DFT results

* ScTi4N6 in Cmcm: r²SCAN mean Bader basin volume (Sc) 8.7 Å³, mean Bader basin volume (Ti) 7.4 Å³, mean Bader basin volume (N) 12.1 Å³
* In2HfN2 in R-3m: RPA@r2SCAN formation energy -0.6 eV per atom